DFT results

Hf₂SrBaO₆ (I-42m) by HSE06 -> magnetic moment 0.00 μB per formula unit
copper selenite (CuSeO$_3$) (Pbca, orthorhombic) by r2SCAN+U -> net moment per formula unit 0.00 μB